Calculated properties

Within LDA, a two-dimensional structure of WSSe (two monolayers in the same orientation, sulfur above tungsten) (remark: doubtful) is found to have an E_vac − E_VBM of 4.66 eV.